Computed values

r2SCAN with HSE06 band edges predicts that Al on Be's site in SrBe2N2 (I4/mcm) (in the growth that favours it most) has a defect formation energy at mid-gap of 0.80 eV.

DFT-r2SCAN gives a Ca2Zn15Al2(10-11) slab (R-3m) a r2SCAN energy change on adsorption of N2 without dissociation of -0.27 eV.